Simulation summary

[HSE06] Fe₂LaBaO₅ in P4/mmm, FM (remark: doubtful: it includes the strain energy of another functional's geometry): E_f = -2.46 eV atom⁻¹
[r²SCAN] AlSi₆ in P3̄m1: E_f = 0.06 eV atom⁻¹
[rVV10] AlI₃ in P2₁/c: E_f = -0.62 eV atom⁻¹; vs measured: formation enthalpy = -310 kJ/mol (298 K)
[r²SCAN] NiFe₂Cr in I4̄m2: E_f = 0.08 eV atom⁻¹
[PBEsol] LuKCs₂Cl₆ in Fm3̄m: E_f = -2.20 eV atom⁻¹
[PBEsol] BiPd₆Ca in Cmmm: E_f = -0.40 eV atom⁻¹
[PBEsol] PtPdLaGe₂ in F222, F222 ordered phase: E_f = -0.90 eV atom⁻¹
[r2SCAN+rVV10] SnCo₄Y in Cmmm: E_f = -0.18 eV atom⁻¹